Compound  Symmetry  Functional  Result
BiLa₃O₃  C2/m  r²SCAN + SOC  spin splitting of the valence band 0.00 meV; valence-band linear Rashba/Dresselhaus spin-splitting coefficient 0.00 eV Å; conduction-band spin splitting 0.00 meV; coefficient α of the linear-in-k spin splitting in the conduction band 0.00 eV Å
GaLiNiZr  F-43m  r²SCAN + SOC  spin splitting of the valence band 79 meV; conduction-band spin splitting 0.00 meV
Ba₂O₆PbZr  Fm-3m  r²SCAN + SOC  spin splitting of the valence band 0.00 meV; valence-band linear Rashba/Dresselhaus spin-splitting coefficient 0.00 eV Å; conduction-band spin splitting 0.00 meV; coefficient α of the linear-in-k spin splitting in the conduction band 0.00 eV Å
CaCdF₆Sr  P-31c  r²SCAN + SOC  spin splitting of the valence band 0.00 meV; valence-band linear Rashba/Dresselhaus spin-splitting coefficient 0.00 eV Å; conduction-band spin splitting 0.00 meV; coefficient α of the linear-in-k spin splitting in the conduction band 0.00 eV Å
KSi2BO6  P212121  r²SCAN + SOC  spin splitting of the valence band 2 meV; conduction-band spin splitting 0.00 meV
WTe₂ (tungsten ditelluride)  P-6m2  r²SCAN + SOC  spin splitting of the valence band 46 meV; conduction-band spin splitting 34 meV
Ba₄OP₂  I4mm  r²SCAN + SOC  spin splitting of the valence band 0.00 meV; conduction-band spin splitting 0.00 meV
AuLaOTe  Cmme  r²SCAN + SOC  spin splitting of the valence band 0.00 meV; valence-band linear Rashba/Dresselhaus spin-splitting coefficient 0.00 eV Å; conduction-band spin splitting 0.00 meV; coefficient α of the linear-in-k spin splitting in the conduction band 0.00 eV Å
C₈H₁₄CaCl₂N₆O₄  P-1  r²SCAN + SOC  spin splitting of the valence band 0.00 meV; valence-band linear Rashba/Dresselhaus spin-splitting coefficient 0.00 eV Å; conduction-band spin splitting 0.00 meV; coefficient α of the linear-in-k spin splitting in the conduction band 0.00 eV Å
BaSrMgP2  Cmc21  r²SCAN + SOC  spin splitting of the valence band 0.00 meV; valence-band linear Rashba/Dresselhaus spin-splitting coefficient 0.13 eV Å; conduction-band spin splitting 0.00 meV
AsPtSb  P2₁3  r²SCAN + SOC  spin splitting of the valence band 81 meV; conduction-band spin splitting 6 meV
Cs₃O₇RbV₂  C2/m  r²SCAN + SOC  spin splitting of the valence band 0.00 meV; valence-band linear Rashba/Dresselhaus spin-splitting coefficient 0.00 eV Å; conduction-band spin splitting 0.00 meV; coefficient α of the linear-in-k spin splitting in the conduction band 0.00 eV Å
C₁₅H₁₀F₂O  P-1  r²SCAN + SOC  spin splitting of the valence band 0.00 meV; valence-band linear Rashba/Dresselhaus spin-splitting coefficient 0.00 eV Å; conduction-band spin splitting 0.00 meV; coefficient α of the linear-in-k spin splitting in the conduction band 0.00 eV Å
BaIn2As2  P21/m  r²SCAN + SOC  spin splitting of the valence band 0.00 meV; valence-band linear Rashba/Dresselhaus spin-splitting coefficient 0.00 eV Å; conduction-band spin splitting 0.00 meV; coefficient α of the linear-in-k spin splitting in the conduction band 0.00 eV Å
NaB₃H₈ (sodium octahydrotriborate)  Pmmn  r²SCAN + SOC  spin splitting of the valence band 0.00 meV; valence-band linear Rashba/Dresselhaus spin-splitting coefficient 0.00 eV Å; conduction-band spin splitting 0.00 meV; coefficient α of the linear-in-k spin splitting in the conduction band 0.00 eV Å
B₃NO₁₀Pb₃  Pnma  r²SCAN + SOC  spin splitting of the valence band 0.00 meV; valence-band linear Rashba/Dresselhaus spin-splitting coefficient 0.00 eV Å; conduction-band spin splitting 0.00 meV; coefficient α of the linear-in-k spin splitting in the conduction band 0.00 eV Å